DFT results

crystal & space group & case & method & remark & electron effective mass [electron masses] \\
\hline
Rb2NbI5Br & I4mm & - & r2SCAN+rVV10 & - & 1.10 \\
PtCOCl2 & P42/m & - & r2SCAN+rVV10 & - & 7.90 \\
HfTe2I2 & P-1 & - & rev-vdW-DF2 & doubtful & 0.75 \\
LaNbO4 & I41/amd & on the lattice of LuNbO4 & GGA-PBEsol & - & 1.03 \\